DFT results

When InAg$_{2}$Mg [No. 225] is calculated with r²SCAN, the root-mean-square Fermi velocity is 14.79 10⁵ m/s, the plasma frequency along a is 7.84 eV, the plasma frequency along b is 7.84 eV and the plasma frequency along c is 7.84 eV.
We ran r²SCAN on AlAu$_{3}$Pd$_{4}$ [No. 139] and found that its root-mean-square Fermi velocity is 8.00 10⁵ m/s, its plasma frequency along a is 4.36 eV, its plasma frequency along b is 4.36 eV and its plasma frequency along c is 4.52 eV.
We ran r²SCAN on AlBa$_{4}$Si$_{3}$ [No. 38] and found that its root-mean-square Fermi velocity is 2.72 10⁵ m/s, its plasma frequency along a is 2.11 eV, its plasma frequency along b is 1.66 eV and its plasma frequency along c is 0.69 eV.
We ran r²SCAN on L21 InAg$_{2}$Sc and found that its root-mean-square Fermi velocity is 6.48 10⁵ m/s, its plasma frequency along a is 4.74 eV, its plasma frequency along b is 4.74 eV and its plasma frequency along c is 4.74 eV.
When Nd2SbTe5 [Amm2] is calculated with r²SCAN, the root-mean-square Fermi velocity is 7.74 10⁵ m/s, the plasma frequency along a is 5.19 eV, the plasma frequency along b is 5.42 eV, the plasma frequency along c is 0.96 eV and the difference between the highest and the lowest plasma frequency in r2SCAN is 4.46 eV.